Calculated properties

crystal & space group & theory & remark & result \\
\hline
Ta2Te5Se3 & Pm & DFT (PBEsol) & - & volume of the unit cell 261.9 Å³; number of formula units Z 1 \\
Br$_{4}$Cl$_{2}$Cs$_{2}$Te & I4/mmm & PET-OMat-S (machine-learned potential) & - & volume of the unit cell (18 atoms) 703.7 Å³ \\
CaZn4O5 & P3m1 & r²SCAN+rVV10 & - & volume of the unit cell (20 atoms) 254.6 Å³ \\
ordered Zr$_{0.5}$Ti$_{0.5}$N & C2/m & r²SCAN+D3(BJ)-ATM & - & volume of the unit cell 85.69 Å³; number of atoms in the cell 8 \\
bismuth scandate & R3c & DFT (r2SCAN) & - & volume of the unit cell (hexagonal axes) 414.3 Å³; number of formula units Z 6 \\
H$_{2}$IRbS & Pmma & DFT (PBEsol) & - & volume of the unit cell (Z = 2) 311.7 Å³ \\
In2Ga5N6Sb & R3m & PET-OMAD-S (machine-learned potential) & - & volume of the unit cell (hexagonal axes) 610.3 Å³; number of atoms in the cell 42 \\
InBP2 & P-6m2 & DFT-LDA & - & volume of the unit cell 87.22 Å³; number of atoms in the cell 4 \\
AlCrFe$_{2}$ & Fm$\bar{3}$m & DFT (PBEsol) & doubtful & volume of the unit cell (Z = 4) 175.3 Å³ \\
HfSiGe2O8 & Cmmm & DFT-LDA & - & volume of the unit cell 230.1 Å³; number of formula units Z 2; volume per atom 9.587 Å³ \\
CaFeSi2O6 & C2/c & revPBE & - & volume of the unit cell (Z = 4) 473.2 Å³; volume per atom 11.83 Å³ \\
HO$_{3}$PTl & P2$_{1}$/c & DFT (r2SCAN) & - & volume of the unit cell 366.7 Å³; number of formula units Z 4 \\
F$_{9}$FeRbZn$_{3}$ & P$\bar{6}$c2 & PBE+U & - & volume of the unit cell 530.9 Å³; number of atoms in the cell 28 \\
BaSrS2O8 & R-3 & r²SCAN+D3(BJ) & - & volume of the unit cell (hexagonal axes) 516.5 Å³; number of formula units Z 3 \\
Co$_{4}$GeTi & P$\bar{6}$m2 & SevenNet-l3i5 (machine-learned potential) & - & volume of the unit cell (6 atoms) 70.59 Å³ \\
CaInMgSc & F$\bar{4}$3m & SG4 & - & volume of the unit cell 395.5 Å³; number of atoms in the cell 16 \\